DFT results

crystal; symmetry; case; method; result; lab value
BiSO3F; P2_1/m, monoclinic; -; DFT-LDA; theoretical minimum direct energy gap 2.912 eV; -
Sr3WN4 (strontium tungsten nitride); Pmn2_1, orthorhombic; La_Sr center, crystallographic site 4b, atomic coordinates (0.24, 0.33, 0.5); r²SCAN with HSE06 band edges; "unpaired electron count at charge +1 0.00; unpaired electron count at charge 0 1"; -
PdGaSn; Pnma; -; r2SCAN meta-GGA; "reflectivity (450 nm) 62 %; reflectivity (550 nm) 62 %; reflectivity (633 nm) 64 %; reflectivity (650 nm) 64 %"; -
YIr2Al9 intermetallic; I4_1/amd, tetragonal; -; r2SCAN meta-GGA; "elastic shear modulus 53.2 GPa; Young's modulus 140 GPa; lateral contraction ratio ν 0.32; density ρ 6.07 g/cm^3; bulk modulus −V(∂P/∂V) 127 GPa; universal anisotropy index (5G_V/GR + KV/KR − 6) 0.10"; -
Sr2Ni(SeO3)2Cl2; P2_1/c, monoclinic; -; r²SCAN+U; "energy above the hull (EAH) 0.0 meV atom⁻¹; density ρ 4.40 g/cm^3"; -
Sr2AgSbO6; P2_1/c, monoclinic; -; r2SCAN meta-GGA; "electron effective mass for density of states calculations 9.7 m₀; conduction band effective density of states Nc at 300 K 7.6e+20 per cm³; energy difference between the first and second conduction bands 0.00 eV; effective mass of holes 2.9 m₀; hole DOS mass mdh 3.2 m₀; hole effective density of states (Nv) at 300 K 1.4e+20 per cm³"; -
SrPdTl2 intermetallic; Cmcm, orthorhombic; -; r2SCAN meta-GGA; "Pd–Tl nearest-neighbor distance 2.89 Å; Sr–Pd nearest-neighbor distance 3.16 Å"; -
MgV3Ru4; P4/mmm; -; r2SCAN meta-GGA; "3d-projected local density of states at the Fermi level per eV per vanadium atom 1.12; 4d-projected local density of states at the Fermi level per eV per ruthenium atom 0.35"; -
AlGaN (Al fraction 0.4375)/In0.3125Al0.25Ga0.4375N interface on a (10−10) GaN substrate; -; -; HSE06+SOC; "Ec(In0.3125Al0.25Ga0.4375N) - Ec(Al0.4375Ga0.5625N) -0.938 eV; theoretical bandgap of Al0.4375Ga0.5625N 3.911 eV; theoretical bandgap of In0.3125Al0.25Ga0.4375N 2.655 eV"; -
ordered GaP0.2As0.8; Imm2, orthorhombic; -; GGA-PBEsol; "lowest ω_opt(Γ) (< 0 if imaginary) 59.32 cm^-1; Tr(κL)/3 at 300 K 27.58 W m-1 K-1; average lattice thermal conductivity of the isotopically pure crystal at 300 K 27.98 W m-1 K-1"; GaP0.2As0.8 (alloy, F-43m): thermal conductivity = 0.2 W/(cm K) (polycrystal, 273 K, Te-, Se- or Si-doped, n = 2-4e18 cm-3)
calcium orthosilicate; Fddd, orthorhombic; spin polarization neglected; r2SCAN meta-GGA; "density ρ 3.12 g/cm^3; E_coh per atom 6.19 eV atom⁻¹"; Ca2SiO4 (II, orthorhombic): density = 3.28 g/cm³ (298 K)
Bi2CuIrO8; Cmmm; at 300 K; r2SCAN meta-GGA; "percentage ratio of third-order to harmonic forces under classical thermal sampling 16; percentage contribution of four-phonon processes to the scattering of heat-carrying phonons 12; wave-like tunneling share of κL in percent 5"; -